First-principles data

- Ac<sub>3</sub>BiK<sub>4</sub>O<sub>8</sub> (space group R-3m, rhombohedral): r2SCAN m*<sub>DOS</sub> (electrons) 3.8 m0, conduction-band effective DOS at 300 K 1.8e+20 per cm³, gap to the next-higher conduction band 0.45 eV, effective mass of a hole (m*<sub>h</sub>) 2.3 m0, m<sub>dh</sub>* 8.8 m0, effective valence band density of states (300 K) 6.6e+20 per cm³
- C12H9ClN2O4 (space group P-1): r2SCAN+rVV10 m*<sub>DOS</sub> (electrons) 5.2 m0, conduction-band effective DOS at 300 K 3e+20 per cm³, gap to the next-higher conduction band 0.06 eV, effective mass of a hole (m*<sub>h</sub>) 6.2 m0, m<sub>dh</sub>* 5.1 m0, effective valence band density of states (300 K) 2.9e+20 per cm³
- ZnNiO2 (space group R-3m): r2SCAN+U m*<sub>DOS</sub> (electrons) 0.27 m0, conduction-band effective DOS at 300 K 3.5e+18 per cm³, separation between the lowest conduction band and the next one of the same spin 1.46 eV, effective mass of a hole (m*<sub>h</sub>) 1.6 m0, m<sub>dh</sub>* 3.7 m0, effective valence band density of states (300 K) 1.8e+20 per cm³
- GaKO<sub>4</sub>Si (space group P31c, trigonal): r2SCAN m*<sub>DOS</sub> (electrons) 0.48 m0, conduction-band effective DOS at 300 K 8.4e+18 per cm³, gap to the next-higher conduction band 1.62 eV, effective mass of a hole (m*<sub>h</sub>) 3.7 m0, m<sub>dh</sub>* 6.6 m0, effective valence band density of states (300 K) 4.3e+20 per cm³
- F<sub>9</sub>K<sub>3</sub>Mg<sub>2</sub>V (space group P-3m1, trigonal): r2SCAN+U m*<sub>DOS</sub> (electrons) 0.33 m0, conduction-band effective DOS at 300 K 4.8e+18 per cm³, separation between the lowest conduction band and the next one of the same spin 1.00 eV, E<sub>CBM</sub>(opposite spin) − E<sub>CBM</sub> 0.18 eV, effective mass of a hole (m*<sub>h</sub>) 42 m0, m<sub>dh</sub>* 36 m0
- O<sub>19</sub>Ta<sub>6</sub>Th<sub>2</sub> (space group P6<sub>3</sub>/mcm, hexagonal): r2SCAN m*<sub>DOS</sub> (electrons) 3.5 m0, conduction-band effective DOS at 300 K 1.7e+20 per cm³, gap to the next-higher conduction band 0.00 eV, effective mass of a hole (m*<sub>h</sub>) 4.5 m0, m<sub>dh</sub>* 10 m0, effective valence band density of states (300 K) 8.4e+20 per cm³
- Eu<sub>2</sub>O<sub>7</sub>SrTi<sub>2</sub> (space group I4/mmm, tetragonal): r2SCAN m*<sub>DOS</sub> (electrons) 4.6 m0, conduction-band effective DOS at 300 K 2.5e+20 per cm³, separation between the lowest conduction band and the next one of the same spin 0.00 eV, effective mass of a hole (m*<sub>h</sub>) 35 m0, m<sub>dh</sub>* 24 m0, effective valence band density of states (300 K) 2.9e+21 per cm³
- AgCl<sub>4</sub>CoCs (space group P2<sub>1</sub>/m, monoclinic): r2SCAN+U+rVV10 m*<sub>DOS</sub> (electrons) 9.2 m0, conduction-band effective DOS at 300 K 7e+20 per cm³, separation between the lowest conduction band and the next one of the same spin 0.02 eV, effective mass of a hole (m*<sub>h</sub>) 4.0 m0, m<sub>dh</sub>* 8.3 m0, effective valence band density of states (300 K) 6e+20 per cm³
- C<sub>12</sub>H<sub>11</sub>NO<sub>2</sub> (space group P-1, triclinic): r2SCAN+rVV10 m*<sub>DOS</sub> (electrons) 6.0 m0, conduction-band effective DOS at 300 K 3.7e+20 per cm³, gap to the next-higher conduction band 0.33 eV, effective mass of a hole (m*<sub>h</sub>) 9.5 m0, m<sub>dh</sub>* 12 m0, effective valence band density of states (300 K) 1.1e+21 per cm³
- C6H4F2O (space group P212121): r2SCAN+rVV10 m*<sub>DOS</sub> (electrons) 6.7 m0, conduction-band effective DOS at 300 K 4.3e+20 per cm³, gap to the next-higher conduction band 0.00 eV, effective mass of a hole (m*<sub>h</sub>) 6.4 m0, m<sub>dh</sub>* 12 m0, effective valence band density of states (300 K) 1e+21 per cm³
- N<sub>3</sub>Na<sub>2</sub>Re (space group Cmc2<sub>1</sub>, orthorhombic): r2SCAN m*<sub>DOS</sub> (electrons) 4.4 m0, conduction-band effective DOS at 300 K 2.3e+20 per cm³, gap to the next-higher conduction band 0.58 eV, effective mass of a hole (m*<sub>h</sub>) 6.3 m0, m<sub>dh</sub>* 16 m0, effective valence band density of states (300 K) 1.7e+21 per cm³
- BaCo<sub>4</sub>LuO<sub>7</sub> (space group Pna2<sub>1</sub>, orthorhombic): r2SCAN+U m*<sub>DOS</sub> (electrons) 9.3 m0, conduction-band effective DOS at 300 K 7.1e+20 per cm³, separation between the lowest conduction band and the next one of the same spin 0.00 eV, E<sub>CBM</sub>(opposite spin) − E<sub>CBM</sub> 1.78 eV, effective mass of a hole (m*<sub>h</sub>) 13 m0, m<sub>dh</sub>* 8.2 m0
- C<sub>25</sub>H<sub>20</sub>N<sub>2</sub>O<sub>8</sub> (space group P1, triclinic): r2SCAN+rVV10 m*<sub>DOS</sub> (electrons) 8.0 m0, conduction-band effective DOS at 300 K 5.7e+20 per cm³, gap to the next-higher conduction band 0.03 eV, effective mass of a hole (m*<sub>h</sub>) 3.5 m0, m<sub>dh</sub>* 4.4 m0, effective valence band density of states (300 K) 2.3e+20 per cm³
- Cr<sub>2</sub>O<sub>8</sub>PaTl (space group C2/m, monoclinic): r2SCAN m*<sub>DOS</sub> (electrons) 2.8 m0, conduction-band effective DOS at 300 K 1.2e+20 per cm³, separation between the lowest conduction band and the next one of the same spin 0.03 eV, E<sub>CBM</sub>(opposite spin) − E<sub>CBM</sub> 0.60 eV, effective mass of a hole (m*<sub>h</sub>) 3.0 m0, m<sub>dh</sub>* 4.0 m0
- AgBiZrS4 (space group Imma): r2SCAN m*<sub>DOS</sub> (electrons) 0.53 m0, conduction-band effective DOS at 300 K 9.6e+18 per cm³, gap to the next-higher conduction band 0.75 eV, effective mass of a hole (m*<sub>h</sub>) 0.57 m0, m<sub>dh</sub>* 0.87 m0, effective valence band density of states (300 K) 2e+19 per cm³
- Au<sub>2</sub>F<sub>8</sub>Mg (space group P2<sub>1</sub>/c, monoclinic): r2SCAN m*<sub>DOS</sub> (electrons) 7.1 m0, conduction-band effective DOS at 300 K 4.7e+20 per cm³, gap to the next-higher conduction band 0.00 eV, effective mass of a hole (m*<sub>h</sub>) 4.7 m0, m<sub>dh</sub>* 18 m0, effective valence band density of states (300 K) 1.9e+21 per cm³